Calculated properties

PET-OMat-S (machine-learned potential) predicts that IrSi₂ [Cmce] has a lowest zone-center optical phonon frequency (negative if imaginary) of 90.33 cm^-1. DFT (PBEsol) predicts that GaBa₂SbO₆ [Fm3̄m] has a lowest zone-center optical phonon frequency (negative if imaginary) of 112.2 cm^-1. PET-OMat-S (machine-learned potential) predicts that Au₂ScYGe₂ [P3m1] (+1.6% biaxial strain parallel to (0001)) has a lowest zone-center optical phonon frequency (negative if imaginary) of 63.46 cm^-1. HSE06 hybrid DFT gives AlWNbTi [P4mm] a lowest zone-center optical phonon frequency (negative if imaginary) of 145.0 cm^-1. DFT (PBEsol) gives HfO2 [Pca21] a lowest zone-center optical phonon frequency (negative if imaginary) of 120.0 cm^-1, an isotropic average of the lattice thermal conductivity tensor at 300 K of 11.40 W m-1 K-1 and an average κ_L at 300 K (isotopically pure) of 11.44 W m-1 K-1. Measurements on HfO2 (phase not stated) find a thermal conductivity of 1.7 W/(m K). GFN1-xTB (tight binding) predicts that MgTi2O4 [Fd-3m] (+2% uniaxial strain along [001], other dimensions held) has a lowest zone-center optical phonon frequency (negative if imaginary) of 65.73 cm^-1. HSE03 gives AlZnIr₂ [P4/mmm] a lowest zone-center optical phonon frequency (negative if imaginary) of 113.9 cm^-1. DFT (PBEsol) gives BaLiAs [P6₃/mmc] a lowest zone-center optical phonon frequency (negative if imaginary) of 61.95 cm^-1. PET-MAD-S 1.6 (machine-learned potential) predicts that Na₂FrI₂Br [Cm] has a lowest zone-center optical phonon frequency (negative if imaginary) of 29.35 cm^-1. r2SCAN meta-GGA gives TiRuAl2 [F-43m] a lowest zone-center optical phonon frequency (negative if imaginary) of 193.8 cm^-1, an isotropic average of the lattice thermal conductivity tensor at 300 K of 14.86 W m-1 K-1 and an average κ_L at 300 K (isotopically pure) of 15.33 W m-1 K-1. r2SCAN meta-GGA gives Cu₃AgRu₂ [Amm2] a lowest zone-center optical phonon frequency (negative if imaginary) of 54.91 cm^-1. r2SCAN+D3(BJ) predicts that ZnSnSe₂ [R3m] (under 4 GPa) has a lowest zone-center optical phonon frequency (negative if imaginary) of 41.32 cm^-1. DFT (PBEsol) predicts that rhombohedral potassium niobate [R3m] has a lowest zone-center optical phonon frequency (negative if imaginary) of 179.4 cm^-1. BEEF-vdW predicts that Si2CSn [Fmm2] (+1.5% biaxial strain in the (010) plane) has a lowest zone-center optical phonon frequency (negative if imaginary) of 140.5 cm^-1. HSE06 hybrid DFT gives RuY [P6₃/mmc] a lowest zone-center optical phonon frequency (negative if imaginary) of 78.56 cm^-1. SG4 gives Ga₃CuP₂Se₂ [P4̄m2] a lowest zone-center optical phonon frequency (negative if imaginary) of 50.87 cm^-1. r2SCAN meta-GGA gives L1₁-ordered CuPt ((112̄0) in-plane biaxial strain of +4.5%, no out-of-plane cell relaxation) a lowest zone-center optical phonon frequency (negative if imaginary) of 83.95 cm^-1. r2SCAN meta-GGA predicts that TlCs₄I₄Cl [I4] has a lowest zone-center optical phonon frequency (negative if imaginary) of 22.91 cm^-1. BLYP predicts that Rb2SeBr4 [I4/mmm] (+2% biaxial strain in the (110) plane) has a lowest zone-center optical phonon frequency (negative if imaginary) of 28.13 cm^-1, a mean clamped-ion dielectric constant of 2.960 and a directionally averaged long-wavelength refractive index of 1.720. HSE06 hybrid DFT gives SnCuZr [P6₃mc] a lowest zone-center optical phonon frequency (negative if imaginary) of 81.55 cm^-1. PET-OMat-S (machine-learned potential) predicts that Co2AlSi2 [P-3m1] (+1% biaxial strain in the (0001) plane) has a lowest zone-center optical phonon frequency (negative if imaginary) of 191.9 cm^-1. HSE06 hybrid DFT gives fluorite-type platinum dialuminide a lowest zone-center optical phonon frequency (negative if imaginary) of 235.6 cm^-1. rVV10 gives PtReS₃Se [P3m1] a lowest zone-center optical phonon frequency (negative if imaginary) of 31.95 cm^-1. r2SCAN meta-GGA predicts that Cu₈PtNi [P4/m] (-0.8% biaxial strain parallel to (001)) has a lowest zone-center optical phonon frequency (negative if imaginary) of 116.0 cm^-1.